Computed values

Crystal & Space group & Method & Result & measured \\
\hline
CsAlGe3O8 & P-1, triclinic & r2SCAN & crystal density 4.67 g/cm3; E$_{compound}$ − E$_{competing}$ phases 35 meV atom⁻¹; crystal binding energy relative to isolated atoms 5.11 eV/atom & - \\
LiBeBi & F-43m, no. 216 & r2SCAN & crystal density 6.28 g/cm3; crystal binding energy relative to isolated atoms 2.60 eV/atom & - \\
Rh$_3$PdHg$_4$Tl$_2$ & I4/mcm, no. 140 & r2SCAN & crystal density 13.71 g/cm3; E$_{compound}$ − E$_{competing}$ phases 52 meV atom⁻¹; crystal binding energy relative to isolated atoms 2.68 eV/atom; Fermi-level density of states 0.32 per eV per atom & - \\
sodium magnesium phosphate (NaMgPO$_4$) & I-4, no. 82 & r2SCAN & crystal density 2.41 g/cm3; E$_{compound}$ − E$_{competing}$ phases 30 meV atom⁻¹; crystal binding energy relative to isolated atoms 5.18 eV/atom & - \\
Hf2(CN2)N2 & P-3m1 & r2SCAN & crystal density 8.21 g/cm3; E$_{compound}$ − E$_{competing}$ phases -41 meV atom⁻¹; crystal binding energy relative to isolated atoms 6.93 eV/atom & - \\
dihafnium sulfide (Hf$_2$S) & P6$_3$/mmc, no. 194 & r2SCAN & crystal density 11.15 g/cm3; crystal binding energy relative to isolated atoms 6.44 eV/atom; Fermi-level density of states 0.362 per eV per atom & density 11 g/cm³ (x-ray) \\
LiMnF4 & P21/c & r²SCAN+U & crystal density 3.50 g/cm3 & - \\
Th$_2$Cu$_2$ZnGe & P-6m2, no. 187 & r2SCAN & crystal density 9.70 g/cm3; E$_{compound}$ − E$_{competing}$ phases 54 meV atom⁻¹; crystal binding energy relative to isolated atoms 4.58 eV/atom; Fermi-level density of states 0.83 per eV per atom & - \\
Fe$_2$HfO$_4$ & I4$_1$/a, no. 88 & r2SCAN & crystal density 7.98 g/cm3; E$_{compound}$ − E$_{competing}$ phases 180 meV atom⁻¹; crystal binding energy relative to isolated atoms 6.13 eV/atom; Fermi-level density of states 0.10 per eV per atom & - \\
CaInSe$_2$ & P4/nmm, no. 129 & r²SCAN+rVV10 & crystal density 5.09 g/cm3; E$_{compound}$ − E$_{competing}$ phases 77 meV atom⁻¹; crystal binding energy relative to isolated atoms 3.98 eV/atom; Fermi-level density of states 0.18 per eV per atom & - \\
spinel HgAl$_2$S$_4$ & - & r2SCAN & crystal density 4.63 g/cm3; E$_{compound}$ − E$_{competing}$ phases 19 meV atom⁻¹; crystal binding energy relative to isolated atoms 3.75 eV/atom & density 4.68 g/cm³ (spinel, metastable high-pressure phase, X-ray density) \\
AuCrS2 & R-3m, rhombohedral & r²SCAN+rVV10 & crystal density 6.86 g/cm3; E$_{compound}$ − E$_{competing}$ phases -60 meV atom⁻¹; crystal binding energy relative to isolated atoms 4.17 eV/atom & - \\
Cs3As2Cl9 & P-3m1 & r²SCAN+rVV10 & crystal density 3.49 g/cm3; E$_{compound}$ − E$_{competing}$ phases -53 meV atom⁻¹; crystal binding energy relative to isolated atoms 3.05 eV/atom & - \\
BaCuNiO$_3$ & P-1, no. 2 & r2SCAN & crystal density 5.77 g/cm3; crystal binding energy relative to isolated atoms 4.74 eV/atom; Fermi-level density of states 0.228 per eV per atom & - \\
Ba3Sm4O9 & R3 & r2SCAN & crystal density 6.58 g/cm3; E$_{compound}$ − E$_{competing}$ phases 41 meV atom⁻¹ & - \\
Y$_2$TcRuSi$_2$ & Pmn2$_1$, no. 31 & r2SCAN & crystal density 6.63 g/cm3; E$_{compound}$ − E$_{competing}$ phases 60 meV atom⁻¹; crystal binding energy relative to isolated atoms 5.76 eV/atom; Fermi-level density of states 0.98 per eV per atom & - \\
Zn4PtO5 & P42/mmc & r2SCAN & crystal density 7.40 g/cm3; E$_{compound}$ − E$_{competing}$ phases 44 meV atom⁻¹; crystal binding energy relative to isolated atoms 3.95 eV/atom & - \\
BaPdS2 & Cmcm & r2SCAN & crystal density 4.94 g/cm3; E$_{compound}$ − E$_{competing}$ phases 6 meV atom⁻¹; crystal binding energy relative to isolated atoms 4.44 eV/atom & - \\
SrMg$_4$Sb$_2$Te$_2$ & R-3m, no. 166 & r²SCAN+rVV10 & crystal density 4.45 g/cm3; E$_{compound}$ − E$_{competing}$ phases 55 meV atom⁻¹; crystal binding energy relative to isolated atoms 3.11 eV/atom & - \\
EuTaN$_2$ & Fd-3m, no. 227 & r2SCAN & crystal density 11.77 g/cm3; crystal binding energy relative to isolated atoms 6.28 eV/atom; Fermi-level density of states 0.41 per eV per atom & - \\
BaCu$_2$Sb$_2$ & I4/mmm, no. 139 & r²SCAN+rVV10 & crystal density 7.09 g/cm3; E$_{compound}$ − E$_{competing}$ phases 37 meV atom⁻¹; crystal binding energy relative to isolated atoms 3.74 eV/atom; Fermi-level density of states 0.36 per eV per atom & - \\
Cr3SnO6 & R-3 & r²SCAN+U & crystal density 5.07 g/cm3; E$_{compound}$ − E$_{competing}$ phases 87 meV atom⁻¹ & - \\
RuBr$_2$Cl$_6$ & P-1, no. 2 & optB86b-vdW & crystal density 3.23 g/cm3 & - \\
Ba2BiPtO6 & Fm-3m & PBEsol & crystal density 8.60 g/cm3; Fermi-level density of states 0.80 per eV per atom & - \\
MgAl$_2$O$_3$(OH)$_2$ & C2/m, no. 12 & r²SCAN+D3 & crystal density 3.29 g/cm3; E$_{compound}$ − E$_{competing}$ phases 80 meV atom⁻¹ & - \\
Li$_3$B$_2$Cl$_9$ & C2, no. 5 & r²SCAN+rVV10 & crystal density 2.04 g/cm3; E$_{compound}$ − E$_{competing}$ phases 80 meV atom⁻¹; crystal binding energy relative to isolated atoms 3.59 eV/atom & - \\
LiScSi & P-62m, no. 189 & r2SCAN & crystal density 2.59 g/cm3; crystal binding energy relative to isolated atoms 4.03 eV/atom; Fermi-level density of states 0.098 per eV per atom & - \\
ordered Zr$_{0.5}$Ti$_{0.5}$As & P6$_3$mc, no. 186 & r2SCAN & crystal density 6.35 g/cm3; E$_{compound}$ − E$_{competing}$ phases 9 meV atom⁻¹; crystal binding energy relative to isolated atoms 5.22 eV/atom; Fermi-level density of states 0.41 per eV per atom & - \\
Cs$_3$AgSe$_2$ & R-3c, no. 167 & r2SCAN & crystal density 4.07 g/cm3; E$_{compound}$ − E$_{competing}$ phases -29 meV atom⁻¹; crystal binding energy relative to isolated atoms 2.74 eV/atom & - \\
BaSn$_3$Sb$_4$ & Pm-3m, no. 221 & PBEsol & crystal density 6.45 g/cm3; Fermi-level density of states 0.98 per eV per atom & - \\
CoNi & P6$_3$/mmc, no. 194 & r2SCAN & crystal density 9.23 g/cm3; crystal binding energy relative to isolated atoms 4.67 eV/atom; Fermi-level density of states 1.01 per eV per atom & - \\
TaOs$_6$Ir$_3$ & P2$_1$/m, no. 11 & r2SCAN & crystal density 21.99 g/cm3; E$_{compound}$ − E$_{competing}$ phases 51 meV atom⁻¹; crystal binding energy relative to isolated atoms 8.05 eV/atom; Fermi-level density of states 0.52 per eV per atom & - \\